Task: estimate the GFN1-xTB (tight binding) result for Ge<sub>3</sub>Si in Imm2, No. 44.
Answer: volume of the conventional unit cell 379.7 Å³ and number of atoms in the cell 16

Task: estimate the hybrid DFT (HSE06) result for AsNY<sub>2</sub> in P4/mmm, No. 123.
Answer: cell volume 79.32 Å³, number of atoms in the cell 4 and volume per atom 19.83 Å³

Task: estimate the DFT (LDA) result for Y2NS in P63/mmc.
Answer: unit cell volume 135.6 Å³ and number of atoms in the cell 8

Task: estimate the r²SCAN+rVV10 result for Ca<sub>2</sub>PbTe<sub>3</sub> in I4/mmm, No. 139.
Answer: unit cell volume 394.6 Å³, number of atoms in the cell 12 and volume per atom 32.88 Å³

Q: What does PET-MAD-S 1.6 (machine-learned potential) give for strontium subnitride in R-3m, No. 166?
A: The unit cell volume (hexagonal axes) is 263.4 Å³, the number of formula units Z is 3 and the volume per atom is 29.26 Å³.

Task: estimate the DFT (r2SCAN) result for AuO<sub>3</sub>Sn in Cmmm, No. 65.
Answer: cell volume V 263.0 Å³, number of formula units Z 4 and volume per atom 13.15 Å³

Q: What does hybrid DFT (HSE06) give for Mg<sub>2</sub>Pb<sub>2</sub>SSe<sub>3</sub> in P3m1, No. 156?
A: The cell volume is 249.7 Å³, the number of formula units Z is 1 and the volume per atom is 31.22 Å³.

Q: What does PBE+D3(BJ) give for SbScSeTe<sub>2</sub> in R3m, No. 160?
A: The cell volume V (hexagonal axes, Z = 3) is 416.1 Å³.

Task: estimate the r²SCAN+U result for orthorhombic lutetium manganite.
Answer: unit cell volume (Z = 4) 220.2 Å³

Task: estimate the DFT (LDA) result for AuBiZr2O6 in P4/mmm.
Answer: unit cell volume (10 atoms) 133.1 Å³

Task: estimate the r²SCAN+rVV10 result for CuP<sub>5</sub>Sn<sub>3</sub>Zn in P2<sub>1</sub>, No. 4.
Answer: volume of the unit cell 447.2 Å³, number of formula units Z 2 and volume per atom 22.36 Å³

Q: What does DFT (PBEsol) give for As<sub>2</sub>BCs<sub>3</sub> in C2/c, No. 15?
A: The unit cell volume is 901.5 Å³ and the number of atoms in the cell is 24.

Q: What does DFT (r2SCAN) give for Ag<sub>2</sub>Au<sub>4</sub>Ra in P-1, No. 2?
A: The unit-cell volume is 1591 Å³ and the number of formula units Z is 10.

Q: What does PET-OMAD-S (machine-learned potential) give for Sc2Hf3N4 in P-3m1?
A: The cell volume V is 112.6 Å³ and the number of atoms in the cell is 9.

Q: What does r²SCAN+rVV10 give for BaO<sub>6</sub>PbW<sub>2</sub> in Fm-3m, No. 225?
A: The cell volume V is 515.9 Å³, the number of formula units Z is 4 and the volume per atom is 12.90 Å³.

Task: estimate the DFT (r2SCAN) result for Ac<sub>4</sub>BiTe<sub>3</sub> in I4/mmm, No. 139.
Answer: unit cell volume (Z = 2) 616.3 Å³

Task: estimate the DFT (r2SCAN) result for CaF<sub>6</sub>Th in Cmme, No. 67.
Answer: unit cell volume (32 atoms) 486.4 Å³ and volume per atom 15.20 Å³

Q: What does DFT (PBEsol) give for AsCoO<sub>4</sub> in I4<sub>1</sub>md, No. 109?
A: The volume of the conventional unit cell is 214.8 Å³ and the number of formula units Z is 4.

Task: estimate the PET-MAD-S 1.6+D3(BJ) (machine-learned potential) result for GaInS<sub>3</sub> in R32, No. 155.
Answer: volume of the conventional unit cell (hexagonal axes) 596.6 Å³, number of atoms in the cell 30 and volume per atom 19.89 Å³

Q: What does PBE+D3(BJ) give for AuSSbSe in R3m, No. 160?
A: The cell volume (hexagonal axes) is 261.8 Å³ and the number of formula units Z is 3.

Q: What does DFT (PBE) give for ClNi<sub>3</sub>PY<sub>2</sub> in R3m, No. 160?
A: The unit cell volume (hexagonal axes, 21 atoms) is 369.9 Å³ and the volume per atom is 17.62 Å³.

Task: estimate the OFR2 result for Mo<sub>3</sub>TaTi<sub>2</sub> in Cmmm, No. 65.
Answer: unit cell volume (Z = 2) 190.1 Å³

Q: What does r²SCAN+SOC give for Sn3As4 in P-43m?
A: The volume of the unit cell (7 atoms) is 196.5 Å³ and the volume per atom is 28.07 Å³.

Task: estimate the DFT (r2SCAN) result for Al<sub>5</sub>Co<sub>2</sub>Nb in I4/mmm, No. 139.
Answer: unit-cell volume (Z = 2) 216.6 Å³

Q: What does r²SCAN+rVV10 give for Br<sub>6</sub>Cs<sub>2</sub>Mo in I4/mmm, No. 139?
A: The unit cell volume (18 atoms) is 603.5 Å³ and the volume per atom is 33.53 Å³.

Q: What does DFT (r2SCAN) give for Ca<sub>2</sub>Pd<sub>5</sub>Pt<sub>5</sub> in Pmmm, No. 47?
A: The volume of the conventional unit cell (12 atoms) is 215.6 Å³.

Q: What does MACE-MPA-0 (machine-learned potential) give for Ag<sub>3</sub>Au<sub>2</sub> in C2/m, No. 12?
A: The unit-cell volume is 179.9 Å³, the number of formula units Z is 2 and the volume per atom is 17.99 Å³.

Task: estimate the DFT (PBEsol) result for SrAlGaS4 in I222.
Answer: cell volume V 319.2 Å³ and number of formula units Z 2

Q: What does PET-OMAD-S (machine-learned potential) give for As<sub>3</sub>BaW in C2/m, No. 12?
A: The cell volume V (Z = 4) is 559.8 Å³.

Q: What does r²SCAN+rVV10 give for Ag2Be2SnS5 in Pc?
A: The volume of the conventional unit cell is 776.0 Å³, the number of formula units Z is 4 and the volume per atom is 19.40 Å³.

Q: What does DFT (LDA) give for α-tin monoxide?
A: The unit cell volume (4 atoms) is 66.72 Å³.

Task: estimate the DFT (LDA) result for LiSe<sub>2</sub>Y in R-3m, No. 166.
Answer: volume of the unit cell (hexagonal axes) 257.9 Å³, number of atoms in the cell 12 and volume per atom 21.49 Å³